| formula | symmetry | method | result |
|---|---|---|---|
| hexagonal Mo9Se11 | P6_3/m | DFT (r2SCAN) | phonon free energy at 50 K 31 meV/atom; phonon free energy at 100 K 27 meV/atom; phonon free energy at 200 K 8 meV/atom; phonon free energy at 298 K -22 meV/atom; phonon free energy at 600 K -157 meV/atom; phonon free energy at 1000 K -395 meV/atom |
| orthorhombic Ga5P3Se2S | Pmm2 | DFT (r2SCAN) | powder SHG coefficient 31.2 pm/V; max. d_SHG (all polarizations parallel) 43.3 pm/V; Miller's delta 0.097 pm/V |
| monoclinic Ti2NbTe6 | C2/m | r²SCAN+rVV10 | cell volume per atom 28.0 Å³/atom |
| triclinic V3O2F6 | P-1 | r²SCAN+U | net spin moment 0.45 Bohr magnetons per atom |